monoclinic Mn2VSe6 (space group No. 12) by r2SCAN+rVV10 (remark: metallic, and in good metals electrons carry most of the heat) → B/G 2.38, speed of longitudinal sound waves 3.20 km s⁻¹, shear-wave speed cs 1.66 km s⁻¹, average sound velocity 1.86 km s⁻¹, TD 199 K, minimum lattice thermal conductivity 0.47 W m-1 K-1
hexagonal La6GaSn2 (space group No. 189) by r²SCAN (remark: metallic, and in good metals electrons carry most of the heat) → B/G 2.30, speed of longitudinal sound waves 3.37 km s⁻¹, shear-wave speed cs 1.77 km s⁻¹, average sound velocity 1.98 km s⁻¹, TD 182 K, minimum lattice thermal conductivity 0.37 W m-1 K-1
Nb2Fe3Zn (space group R-3m) by r²SCAN (remark: metallic, and in good metals electrons carry most of the heat) → B/G 1.90, speed of longitudinal sound waves 5.82 km s⁻¹, shear-wave speed cs 3.24 km s⁻¹, average sound velocity 3.61 km s⁻¹, TD 448 K, minimum lattice thermal conductivity 1.2 W m-1 K-1
rhombohedral NaCrSe2 (space group No. 166) by r²SCAN → B/G 1.53, speed of longitudinal sound waves 4.61 km s⁻¹, shear-wave speed cs 2.72 km s⁻¹, average sound velocity 3.02 km s⁻¹, TD 327 K, minimum lattice thermal conductivity 0.74 W m-1 K-1
monoclinic TiMoSb4 (space group No. 8) by r²SCAN (remark: metallic, and in good metals electrons carry most of the heat) → B/G 1.43, speed of longitudinal sound waves 4.85 km s⁻¹, shear-wave speed cs 2.92 km s⁻¹, average sound velocity 3.22 km s⁻¹, TD 342 K, minimum lattice thermal conductivity 0.76 W m-1 K-1
monoclinic NiHfON (space group No. 11) by r²SCAN → B/G 2.75, speed of longitudinal sound waves 5.06 km s⁻¹, shear-wave speed cs 2.50 km s⁻¹, average sound velocity 2.81 km s⁻¹, TD 382 K, minimum lattice thermal conductivity 1.2 W m-1 K-1
SrAu2GeS4 (space group I222) by r2SCAN+rVV10 → B/G 3.36, speed of longitudinal sound waves 2.88 km s⁻¹, shear-wave speed cs 1.33 km s⁻¹, average sound velocity 1.50 km s⁻¹, TD 156 K, minimum lattice thermal conductivity 0.37 W m-1 K-1
rhombohedral In2AlCrO6 (space group No. 146) by r2SCAN+U → B/G 1.93, speed of longitudinal sound waves 7.20 km s⁻¹, shear-wave speed cs 3.99 km s⁻¹, average sound velocity 4.44 km s⁻¹, TD 602 K, minimum lattice thermal conductivity 1.8 W m-1 K-1